DFT results

With DFT (r2SCAN), we obtain for Sc<sub>2</sub>ZrZnC (P4/mmm) a volume of the unit cell of 90.36 Å³ and a number of formula units Z of 1. Calculations on Zn<sub>3</sub>AsCl<sub>2</sub>I (Pm) with DFT (r2SCAN) yield a volume of the unit cell (Z = 1) of 190.9 Å³ and a volume per atom of 27.27 Å³. With DFT (LDA), we obtain for Ge<sub>2</sub>Sb<sub>2</sub>Te<sub>5</sub> (Cm) a unit-cell volume of 528.1 Å³ and a number of atoms in the cell of 18. With PET-OMat-S (machine-learned potential), we obtain for In (I4<sub>1</sub>/amd) a volume of the conventional unit cell (4 atoms) of 114.3 Å³ and a volume per atom of 28.59 Å³. With SCAN, we obtain for SrTi<sub>2</sub>SnO<sub>6</sub> (P4/mmm) a volume of the unit cell of 119.4 Å³ and a number of formula units Z of 1. With DFT (r2SCAN), we obtain for Dy<sub>2</sub>Fe<sub>12</sub>Al<sub>5</sub> (R3m) a conventional cell volume (hexagonal axes) of 820.8 Å³ and a number of atoms in the cell of 57. With DFT (r2SCAN), we obtain for Zr4AuSnC2 (P-6m2) a conventional cell volume of 140.4 Å³ and a number of atoms in the cell of 8. With rigid-ion Morse (force field), we obtain for ZrTi<sub>3</sub>O<sub>8</sub> (Pm) a volume of the conventional unit cell of 214.8 Å³, a number of formula units Z of 1 and a volume per atom of 17.90 Å³. Calculations on Cu<sub>2</sub>HfRuS<sub>5</sub> (C2) with r2SCAN+rVV10 yield a unit-cell volume (144 atoms) of 2557 Å³ and a volume per atom of 17.76 Å³. Calculations on Zn4SSe2Te (Cm) with DFT (LDA) yield a volume of the unit cell of 362.2 Å³, a number of formula units Z of 2 and a volume per atom of 22.64 Å³. With DFT (r2SCAN), we obtain for Sc<sub>5</sub>HfRh<sub>6</sub> (Cmmm) a unit cell volume (Z = 2) of 400.8 Å³. Calculations on Sr2InAl3 (Cm) with DFT (r2SCAN) yield a conventional cell volume of 314.8 Å³ and a number of formula units Z of 2. Calculations on Sc2SiSe (R-3m) with hybrid DFT (HSE06) yield a cell volume V (hexagonal axes) of 246.6 Å³ and a number of formula units Z of 3. With DFT-PBEsol, we obtain for w-BN (P63mc) a cell volume V (Z = 2) of 23.54 Å³. With SevenNet-0 (machine-learned potential), we obtain for Pb<sub>2</sub>ZnSe<sub>2</sub>Te (I-4m2) a unit cell volume of 428.7 Å³, a number of atoms in the cell of 12 and a volume per atom of 35.72 Å³. Calculations on MgO (Fm-3m) with DFT (r2SCAN) yield a cell volume of 74.32 Å³, a number of formula units Z of 4 and a volume per atom of 9.290 Å³. With r2SCAN+rVV10, we obtain for Ba2InBr5 (I4/mcm) a cell volume (32 atoms) of 1085 Å³ and a volume per atom of 33.91 Å³. Calculations on fluorite-type CuAl<sub>2</sub> (Fm-3m) with PET-OMAD-S (machine-learned potential) yield a unit cell volume of 188.0 Å³ and a number of formula units Z of 4. With BEEF-vdW, we obtain for HfTe<sub>3</sub> (P2<sub>1</sub>/m) a cell volume V of 243.6 Å³, a number of formula units Z of 2 and a volume per atom of 30.45 Å³. Calculations on GaAl<sub>2</sub>N<sub>3</sub> (P3m1) with DFT-PBE yield a unit-cell volume of 67.25 Å³ and a number of formula units Z of 1. Calculations on orthorhombic BaNi<sub>2</sub>P<sub>4</sub> with DFT (r2SCAN) yield a unit cell volume of 245.6 Å³ and a number of formula units Z of 2. Calculations on ScZn<sub>2</sub>GaAl (Imm2) with hybrid DFT (HSE06) yield a unit cell volume (Z = 2) of 172.7 Å³. With DFT (r2SCAN), we obtain for Pt<sub>2</sub>Hf<sub>7</sub>N<sub>6</sub> (P6<sub>3</sub>/mmc) a unit cell volume of 388.2 Å³, a number of formula units Z of 2 and a volume per atom of 12.94 Å³. With r2SCAN+rVV10, we obtain for USe2Cl2 (C2/m, no. 12) a unit cell volume (20 atoms) of 560.2 Å³.